Simulation summary

When TiMnIrGe (space group F4̄3m) is calculated with HSE, the incompressibility is 244 GPa.
We ran r²SCAN on a dilute Ir solute in β1-Cu3Al (space group Fm-3m) (remark: it replaces Cu) and found that its enthalpy of dissolution per solute atom at saturation is 0.84 eV and its volume change is 3.2 Å³ per solute atom.
We ran r2SCAN+U on TlBa2Cu2CmO7 (space group Pmm2) and found that its total magnetic moment is 0.00 μB per formula unit.
When In₂AlP₃ (space group Imm2) is calculated with HSE06 with spin-orbit coupling where it matters, at 300 K, the HSE06 electron DOS mass is 0.23 m_0.